| Compound | Space group | System | Method | Result |
|---|---|---|---|---|
| hexagonal BrCdHS | No. 186 | - | r2SCAN + SOC | valence-band spin-splitting energy 13 meV; conduction-band spin splitting 0.00 meV; linear spin-splitting coefficient of the conduction band 0.12 eV Å |
| triclinic AlCdGaSe$_3$Te | No. 1 | -1.5% isotropic strain within the (100) plane | LDA | theoretical direct gap E$_g$,dir 1.563 eV |
| monoclinic FNa$_2$S$_2$V | No. 12 | [010]–[100] shear strain: +3.38% | optPBE-vdW | theoretical VBM–CBM gap 0.00 eV |
| tetragonal Au$_8$Ni$_4$Y | No. 139 | - | r2SCAN | theoretical VBM–CBM gap 0.00 eV |